DFT results

LaPd6Si4 (space group P-6m2); r²SCAN; electron–phonon coupling constant λ: 0.37; Σλ_ν/λ for the three lowest phonon branches (ν = 1–3): 22 %; superconducting Tc: 0.14 K; Tc (anisotropic): 0.21 K; Tc^McMillan: 0.17 K; Allen-Dynes superconducting critical temperature: 0.18 K